Simulation summary

| crystal | symmetry | system | theory | remark | result |
|---|---|---|---|---|---|
| TiCaF5(010) | C2/c, no. 15 | - | r2SCAN+U+rVV10 | - | surface formation energy 0.76 J/m2 |
| Zn2Be2TeSe3 | Pm, no. 6 | under biaxial strain of -2% in the (100) plane | DFT-r2SCAN | - | longest Se bond length in the first coordination shell 2.473 Å; strain component in the direction normal to (100) 0.920 % |
| rhombohedral AlF3(01-12)/hexagonal GaN(10-10) | - | - | r2SCAN+rVV10 with HSE06 band edges | - | valence band step from GaN to AlF3 -5.28 eV; conduction band step from GaN to AlF3 2.27 eV |
| AlPS4 | I222, no. 23 | evaluated at temperature T = 600 K | r2SCAN+rVV10 | - | percentage ratio of third-order to harmonic forces under classical thermal sampling 21; percent of heat-carrying phonon scattering due to four-phonon processes 37; Wigner coherence term as a percentage of total κL 7 |
| CoPd2 | Immm | - | DFT-r2SCAN | - | rms atomic displacement of cobalt per Cartesian direction at 298 K 0.081 Å; rms atomic displacement of palladium per Cartesian direction at 298 K 0.075 Å |
| AlSiP3 | Pnma, no. 62 | Si vacancy, at the defect's most favorable μ limit | r2SCAN with HSE06 band edges | - | formation energy (charge +2, Fermi level at VBM) 1.38 eV; formation energy (charge +1, Fermi level at VBM) 2.00 eV |
| Ir3Fe(111) | Pm-3m, no. 221 | Ir3Fe-terminated, with Ir3Fe beneath | DFT-r2SCAN | - | atom-projected moment m of the Fe atoms closest to the surface 3.31 μB |
| LaCo4Si4 | I4/m | - | DFT-r2SCAN | - | mean Bader effective charge QB of La 1.48 e; mean Bader effective charge QB of Co -0.57 e; mean Bader effective charge QB of Si 0.20 e |
| AgGdOSe | P4bm, no. 100 | 155Gd Mössbauer parameters | DFT-r2SCAN | - | mean isomer shift δ with respect to a source in SmPd3 0.53 mm/s |
| double perovskite TaScBa2O6 | - | - | DFT-HSE06 | - | formation enthalpy -3.32 eV per atom |
| RhCu5 | Amm2 | - | DFT-r2SCAN | - | calculated bandgap 0.00 eV |
| Mn2ScC2 | Fddd, no. 70 | - | DFT-r2SCAN | - | volume 10.8 Å^3/atom |
| AuCd-type PtMo | - | -0.5% uniaxial strain parallel to [100] | WC | - | near-Fermi-level density of states (DOS, window half-width ≈ 0.2 eV) 0.742 states/eV per atom; mean carrier speed at the Fermi energy 3.663 10⁵ m/s |
| LuSeBr | Pmmn, no. 59 | - | r2SCAN + SOC | - | valence-band spin-splitting energy 0.00 meV; VB spin-splitting coefficient α 0.00 eV Å; conduction-band spin splitting 0.00 meV; conduction-band spin-splitting constant α 0.00 eV Å |
| wurtzite-stannite ZnAg2SiS4 | - | F-for-S substitution, Wyck. 2a, frac. coords. 0 0.39 0.85, most defect-favoring growth limit | r2SCAN with HSE06 band edges | - | formation energy for EF in the middle of the band gap 1.27 eV |
| GaRhCoFe | F-43m, no. 216 | - | DFT-r2SCAN | - | C_abs/V of a small sphere in water (400–700 nm) 12 μm²/μm³; C_abs/V of a small sphere in water (700–1350 nm) 6.4 μm²/μm³ |
| LiBaPuO5 | C2/c | - | DFT-HSE06 | - | calculated Eg (direct) 3.15 eV |
| TiP2O7 | P21/c | (12-1) surface | band alignment in G0W0 (on r2SCAN's bands) | about 0.4 eV more on a face of like energy | surface G0W0 ionization potential 11.81 eV; EA (G0W0, most stable surface) 6.04 eV |
| HoPaS4 | P2/m | - | r2SCAN+rVV10 | - | effective electron mass in the b direction 3.0 m_e; effective electron mass at 2° to the ab-plane normal 4.7 m_e; electron effective mass along a direction 2° from [100] 10 m_e |
| Sc3Al5 | Cmcm | - | DFT-r2SCAN | - | average Bader volume per Sc atom 12.4 Å³; average Bader volume per Al atom 22.5 Å³ |
| Fe16Nb15Sb16 | P-42m, no. 111 | - | DFT-r2SCAN | - | density 8.42 g/cm³; energy above the convex hull of competing phases 49 meV atom⁻¹; cohesive energy of the solid 4.71 eV per atom; DOS at EF 0.24 per eV per atom |
| AcSeCl | Pnma, no. 62 | - | r2SCAN+rVV10 | - | formation energy relative to the convex hull 0.0 meV atom⁻¹; cohesive energy of the solid 5.31 eV per atom; density 6.92 g/cm³; formation energy per atom including spin-orbit coupling -2.686 eV per atom |
| Ti7Hf | Im-3m, no. 229 | - | DFT-r2SCAN | - | max. atomic moment 1.06 μB; magnetization 0.00 T; magnitude of the spin polarisation of the Fermi-level density of states 0.00 %; E(lowest non-FM order) − E(FM) -28 meV per magnetic atom |
| NbHf2Mg3N6 | C2/m, no. 12 | - | DFT-r2SCAN | - | stiffness matrix element C44 134 GPa; stiffness matrix element C55 175 GPa; stiffness matrix element C66 169 GPa; stiffness matrix element C15 -3.1 GPa; stiffness matrix element C25 14.3 GPa; stiffness matrix element C35 38.8 GPa |
| Sr4GeTe5 | I4, no. 79 | - | r2SCAN+rVV10 | - | formation enthalpy -1.59 eV per atom |
| 3R-MoSe2 | R3m, no. 160 | - | DFT-r2SCAN | - | slope of the CB edge energy vs. temperature at T = 300 K in a fixed cell -0.18 meV/K; zero-point shift ΔE_CBM excluding lattice expansion -28 meV; phonon-induced CBM shift at T = 300 K in a fixed cell -64 meV |
| SnMn2LiO6 | P1, no. 1 | - | r2SCAN+U | - | magnetization M 0.70 μ_B/atom |
| Al2SiTe | I-42d, no. 122 | - | HSE06+D3, of the electrons alone, at long wavelengths | - | Δn 0.021; real part of the refractive index 3.062 |
| Zn4CuRh3Sr2 | P-4m2, no. 115 | - | DFT-r2SCAN | - | ε2 at 3 eV excluding the intraband (Drude) term 10; ε2 at 5 eV excluding the intraband (Drude) term 3.4 |
| ABW-type AlRbSiO4 | - | hole carriers | HSE06 + SOC | - | maximum PF/τ at 300 K 10 ×10¹⁰ W/(m K² s); maximum PF/τ at 600 K 16 ×10¹⁰ W/(m K² s); maximum PF/τ at 900 K 18 ×10¹⁰ W/(m K² s) |
| Au2ZnSiS4 | Pmn21 | - | DFT-HSE06 | - | lowest optical phonon frequency at Γ (imaginary shown as negative) -25.81 1/cm |
| Rh3SeI7 | P3m1, no. 156 | - | r2SCAN+rVV10 | - | per-atom electron population of the occupied Rh(4d) states 8.0; VBM-referenced center of mass of the occupied Rh 4d partial DOS -2.35 eV; per-atom electron population of the occupied Se(4p) states 4.2; VBM-referenced center of mass of the occupied Se 4p partial DOS -3.05 eV; per-atom electron population of the occupied I(5p) states 5.1; VBM-referenced center of mass of the occupied I 5p partial DOS -2.69 eV |